Simulation summary

Crystal, Symmetry, Method, Remark, Result
Zr3As2Se4, Immm, r²SCAN+D4, -, volume of the conventional unit cell (Z = 4) 751.3 Å³
ZrCrMn, Pm, DFT (r2SCAN), -, volume of the conventional unit cell (12 atoms) 199.4 Å³; volume per atom 16.62 Å³
full-Heusler Co2ZrGa, Fm-3m, DFT-PBE, -, volume of the conventional unit cell 222.9 Å³; number of atoms in the cell 16; volume per atom 13.93 Å³
MnCu3Au2, Fddd, DFT (r2SCAN), -, volume of the conventional unit cell (Z = 8) 679.2 Å³; volume per atom 14.15 Å³
LaTh4Sb12, Im-3, DFT (r2SCAN), -, volume of the conventional unit cell (34 atoms) 1262 Å³
ZrRu2N3, I4/mmm, MACE-MPA-0 (machine-learned potential), -, volume of the conventional unit cell 135.4 Å³; number of atoms in the cell 12
NaYRuH6, F-43m, DFT-PBEsol, -, volume of the conventional unit cell 334.1 Å³; number of atoms in the cell 36; volume per atom 9.281 Å³
ScBe3As3, R-3, DFT (r2SCAN), -, "volume of the conventional unit cell (hexagonal axes, Z = 6) 695.9 Å³; volume per atom 16.57 Å³"
LaY2Pt2AgIn3, Amm2, DFT (r2SCAN), -, volume of the conventional unit cell (Z = 2) 412.4 Å³
LuTiAl2O6, P4/mmm, SevenNet-0 (machine-learned potential), -, volume of the conventional unit cell 96.24 Å³; number of formula units Z 1
LiIn3, Pm-3m, DFT (LDA), -, volume of the conventional unit cell (4 atoms) 86.16 Å³
ordered Ge0.875Si0.125, Cm, hybrid DFT (HSE06), -, volume of the conventional unit cell (16 atoms) 360.9 Å³
VNb2, Cmmm, hybrid DFT (HSE06), -, volume of the conventional unit cell (Z = 4) 195.8 Å³
SrGaAlS4, P4/nbm, DFT (r2SCAN), -, volume of the conventional unit cell 330.6 Å³; number of formula units Z 2; volume per atom 23.61 Å³
Ca3MoO6, P2_1/c, HSEsol, -, volume of the conventional unit cell 248.6 Å³; number of formula units Z 2
BiTlF6, R-3, DFT (r2SCAN), doubtful: it relaxed to a cell whose proportions differ from the given one's by over 8%, "volume of the conventional unit cell (hexagonal axes, Z = 3) 418.7 Å³"
rock-salt cerium monosulfide, -, DFT (r2SCAN), -, volume of the conventional unit cell 195.1 Å³; number of atoms in the cell 8
AuCuInGaSe4, I-4, DFT (r2SCAN), -, volume of the conventional unit cell (16 atoms) 392.4 Å³; volume per atom 24.53 Å³
TaGe2, P6222, PET-MAD-S 1.6 (machine-learned potential), -, volume of the conventional unit cell 143.3 Å³; number of formula units Z 3
ZrTi2O6, Cm, rigid-ion Morse (force field), doubtful, volume of the conventional unit cell 211.6 Å³; number of formula units Z 2
Na2SrPbBr6, R3, DFT (r2SCAN), -, volume of the conventional unit cell (hexagonal axes) 1009 Å³; number of formula units Z 3
Ti2Cu2WRu3, P4mm, r²SCAN+SOC, -, volume of the conventional unit cell (8 atoms) 111.3 Å³
Ta5C3S4, P3m1, DFT-PBE, -, volume of the conventional unit cell 201.4 Å³; number of atoms in the cell 12
Cd8S6TeSe, Pm, r²SCAN0+SOC, -, volume of the conventional unit cell 425.7 Å³; number of formula units Z 1